Sc2Dy3Se7 (C2/m) by r2SCAN (remark: 4f moments left out) → magnetic moment 0.00 μB per formula unit